First-principles data

According to r2SCAN+rVV10, Bi2O2IBr (P4mm) has an E$_{exf}$ of 18.2 meV/Å², a layer exfoliation energy (ΔE$_{exf}$) of 47 meV per atom and a vacuum level difference between the two sides of the monolayer of 0.24 eV.